Simulation summary

Q: What does r2SCAN give for LaTiTaO₆ (space group C2)?
A: The powder SHG coefficient is 1.45 pm/V, the maximum SHG coefficient d for parallel pump and harmonic polarizations is 2.40 pm/V and the Miller coefficient is 0.031 pm/V.

Q: What does HSE06 + spin-orbit coupling give for In₂GeSe₄ (space group C2/m)?
A: The Seebeck coefficient S of the undoped material at room temperature is -159 μV K⁻¹, the Seebeck coefficient S of the undoped material at 600 K is -65 μV K⁻¹ and the Seebeck coefficient S of the undoped material at 900 K is -47 μV K⁻¹.

Task: estimate the HSE06 result for C₂H₁₀ClN₂O₂P (space group P2₁).
Answer: calculated minimum direct band gap 6.91 eV and calculated band gap including spin-orbit coupling 6.90 eV

Q: What does LDA give for a sheet of 16H polytype of CdI2 (space group P63mc) (1 layer)?
A: The energy of cleavage is 0.12 J m-2.